First-principles data

Within PET-OMat-S (machine-learned potential), Al1 Co2 In3 Ni2 (I4mm) is found to have a volume of the unit cell of 233.6 Å³ and a number of formula units Z of 2.

Ba2SnSiS6 (C2) was studied in PBEsol, where its volume of the unit cell equals 523.0 Å³ and its number of atoms in the cell equals 20.

Within HSE06, SrSnTe2 (Cm) is found to have a volume of the unit cell of 288.4 Å³ and a number of formula units Z of 2.

Within r2SCAN+rVV10, Cr1 Hg11 Mg4 S16 (I-42m) is found to have a volume of the unit cell of 1559 Å³, a number of atoms in the cell of 64 and a volume per atom of 24.36 Å³.